First-principles data

formula; space group; system; method; result
Mg2GeO4; Imma; Mg on Ge's site, in the growth that favours it most; r2SCAN with HSE06 band edges; "formation energy at the VBM for charge state 0 3.90 eV; formation energy at the VBM for charge state -1 4.66 eV; formation energy at the VBM for charge state -2 7.23 eV"
(102) Cu6S4Tl surface; I4/mmm, no. 139; top layer half a layer of Cu, then S; r2SCAN; mean tensile surface stress (τ_11 + τ_22)/2 0.2 N/m
InS2Ta; P6_3/mmc, no. 194; -; r2SCAN+rVV10; "principal EFG component V_zz at the In site 11.3 ×10²¹ V/m²; EFG asymmetry parameter η at the In site 0.00; unsigned quadrupole coupling constant (QCC) of In 210 MHz; maximum indium nuclear quadrupole resonance (NQR) frequency 35.1 MHz; principal EFG component V_zz at the Ta site -8.45 ×10²¹ V/m²; EFG asymmetry parameter η at the Ta site 0.00"
N2Zr5; C2/c, no. 15; -; r2SCAN; ΔH_f -1.17 eV/atom
In2O6Rb2Sn; C2/m, no. 12; -; r2SCAN; "mean Bader effective charge Q_B of Rb 0.86 e; mean Bader effective charge Q_B of In 1.90 e; mean Bader effective charge Q_B of Sn 2.47 e; mean Bader effective charge Q_B of O -1.33 e"
MnNi6Sn; P-6m2, no. 187; -; r2SCAN; "mean Bader effective charge Q_B of Mn 0.71 e; mean Bader effective charge Q_B of Ni -0.21 e; mean Bader effective charge Q_B of Sn 0.55 e"
CoIr4Rh2Ru; P2/m, no. 10; -; r2SCAN; ΔH_f 0.01 eV/atom
tetragonal boropollucite BCsO6Si2; -; -; r2SCAN; "basal-plane hole effective mass 5.5 m_e; hole effective mass along c 4.0 m_e"